Task: estimate the MACE-MPA-0 (machine-learned potential) result for V4Ta3Hf (Cmmm).
Answer: unit cell volume 260.3 Å³ and number of atoms in the cell 16

Q: What does SevenNet-l3i5 (machine-learned potential) give for TaMn2Al (Fm-3m)?
A: The volume of the unit cell is 215.2 Å³, the number of atoms in the cell is 16 and the volume per atom is 13.45 Å³.

Q: What does DFT-PBEsol give for MoHf2 (C2/m)?
A: The unit cell volume (Z = 4) is 228.5 Å³.

Task: estimate the DFT-r2SCAN result for Au4Ag2Pd3 (P31m).
Answer: cell volume V 149.0 Å³ and number of atoms in the cell 9